formula, space group, method, unit cell volume (Z = 4) [Å³], volume per atom [Å³]
chromium nickel boride (CrNi2B3), Amm2, PBEsol, 191.8, 7.992